r²SCAN gives Na3VO4 (I-42m) a conventional cell volume (16 atoms) of 219.0 Å³.
GGA-PBEsol gives ordered Sn$_{0.25}$Si$_{0.75}$O$_{2}$ (Immm) a volume of the conventional unit cell (24 atoms) of 214.2 Å³ and a volume per atom of 8.924 Å³.